With r2SCAN+rVV10, we obtain for MnFeCo3Ni3 [P-4m2] (remark: another spin order may be lower) a net moment per formula unit of 13.26 μB.

Calculations on Ti4CoBi2 [I4/mcm] with r²SCAN (remark: the magnetic order is undecided) yield a net moment per formula unit of 0.00 μB.

Calculations on V2TiMoO8 [Immm] with r²SCAN (remark: another spin order may be lower) yield a net moment per formula unit of 4.00 μB.

Calculations on BaAlSi [P4/nmm] with r²SCAN yield a net moment per formula unit of 0.47 μB.

Calculations on LiBiCr4O8 [Imm2] with PW91 yield a net moment per formula unit of 0.00 μB.

With r²SCAN, we obtain for AgAl2 [Fm-3m] a net moment per formula unit of 0.00 μB.

Calculations on Ge3Se4 [R-3m] with r2SCAN+rVV10 yield a net moment per formula unit of 0.00 μB.

Calculations on Mo3Se4 [P63/m] with r2SCAN+rVV10 (remark: the magnetic order is undecided) yield a net moment per formula unit of 0.52 μB.

Calculations on Zr2Pt2In [P4/mbm] with r²SCAN yield a net moment per formula unit of 0.00 μB.

Calculations on LiFe2F6 [P42/mnm] with GGA-PBE yield a net moment per formula unit of 0.00 μB.

Calculations on Rb8Na16Sb8Se31S [Cm] with HSEsol yield a net moment per formula unit of 0.00 μB.

With r²SCAN, we obtain for Ba4TiRu3O12 [R-3m] a net moment per formula unit of 0.00 μB.